First-principles data

Calculations on HfZrCS (P-3m1) with r2SCAN yield a formation energy of -1.52 eV atom⁻¹.
With r²SCAN+U+rVV10, we obtain for ordered Rb₁.₅Li₀.₅MnCl₄ (P3̄m1) an electron effective mass m* of 0.73 m_0.
Calculations on Cr₂NiS₄ (C2/m) with r2SCAN yield a vibrational Helmholtz energy A_vib at 50 K of 45 meV per atom, a vibrational Helmholtz energy A_vib at 100 K of 43 meV per atom, a vibrational Helmholtz energy A_vib at 200 K of 32 meV per atom, a vibrational Helmholtz energy A_vib at 298 K of 11 meV per atom, a vibrational Helmholtz energy A_vib at 600 K of -94 meV per atom and a vibrational Helmholtz energy A_vib at 1000 K of -291 meV per atom.
Calculations on Cu₂LiSi₃P₃S₃ (P31m) (carriers: electrons) with HSE06 yield an effective mass m* of electrons along the axis of smallest mass from the HSE06 hybrid functional of 0.23 m_0, an effective mass m* of electrons along the axis of largest mass from the HSE06 hybrid functional of 2.41 m_0, an assured electron DOS mass m_de calculated with the HSE06 hybrid functional of 2.12 m_0, an electron complexity factor (HSE06) of 16.2, an assured electron complexity factor (HSE06) of 16.2 and a minimum same-k energy spacing from the lowest conduction band to the next near the conduction band minimum in HSE06 of 0.40 eV.
With AM05, we obtain for Cu₂Be (I4/mmm) a formation energy of -0.08 eV atom⁻¹.
With HSE06, we obtain for interstitial O in Mg4ZnO5 (C2/m) an E(2−/0) - E_VBM of 4.29 eV and an E_CBM - E(2−/0) of 1.11 eV.
Calculations on BiTi₆Hf (Amm2) with r2SCAN yield a plasma frequency of 1.39 eV, an rms band velocity at the Fermi level of 1.14 ×10⁵ m/s, a ρλ of 32.4 ×10⁻¹⁶ Ω m², a lowest plasma frequency ω_p of 1.29 eV, a maximum plasma frequency of 1.54 eV and a ρλ along the most favorable axis of 29.4 ×10⁻¹⁶ Ω m².
With r2SCAN, we obtain for LiPuAg2Sb2 (P-3m1) an energy above the convex hull of 12 meV per atom, a cohesion energy of 3.16 eV atom⁻¹, a DOS at the Fermi level of 0.23 per eV per atom, a density ρ of 8.63 g/cc and a formation energy E_f calculated with spin–orbit coupling (SOC) of -0.534 eV atom⁻¹.